1. Na2CsI3 in Immm, No. 71: HSE theoretical smallest direct gap 4.60 eV, theoretical band gap with SOC 4.32 eV, theoretical lowest direct bandgap including spin-orbit interaction 4.32 eV
2. C10H11NO2 in P2_1, No. 4: r2SCAN+rVV10 theoretical smallest direct gap 3.62 eV
3. K2EuNb5O15 in Pbam: HSE theoretical smallest direct gap 2.64 eV
4. C10H8ClMnN3O2 in P-1: HSE theoretical smallest direct gap 3.47 eV
5. Ga2Al4O10 in Pnnm, No. 58: r²SCAN theoretical smallest direct gap 4.35 eV
6. PaTlI6 in C2/m, No. 12: HSE theoretical smallest direct gap 2.47 eV, theoretical band gap with SOC 2.19 eV, theoretical lowest direct bandgap including spin-orbit interaction 2.25 eV
7. IrNaK2Br6 in R-3, No. 148: HSE theoretical smallest direct gap 2.87 eV, theoretical band gap with SOC 2.73 eV, theoretical lowest direct bandgap including spin-orbit interaction 2.73 eV
8. W2SrO7 in P-1, No. 2, without spin polarization: r²SCAN theoretical smallest direct gap 3.18 eV
9. LuSF in R-3m, No. 166: HSE theoretical smallest direct gap 4.32 eV, theoretical band gap with SOC 3.32 eV
10. C4H11AuBIN2 in P-1: HSE theoretical smallest direct gap 2.61 eV, theoretical band gap with SOC 2.37 eV, theoretical lowest direct bandgap including spin-orbit interaction 2.42 eV
11. Ga5As3Te3 in Cm, No. 8: HSE theoretical smallest direct gap 0.84 eV, theoretical band gap with SOC 0.70 eV
12. YbKSe2 in R-3m, No. 166: HSE theoretical smallest direct gap 1.70 eV
13. TlBe2CrF8 in R-3: HSE theoretical smallest direct gap 5.06 eV, theoretical band gap with SOC 5.00 eV
14. wurtz-kesterite ZnAg2SiS4: r²SCAN theoretical smallest direct gap 2.37 eV [measured: optical gap 3.28 eV]
15. CdZrTeO6 in P312: HSE theoretical smallest direct gap 3.98 eV
16. NbCeKO5 in C2/c, No. 15: r²SCAN theoretical smallest direct gap 2.32 eV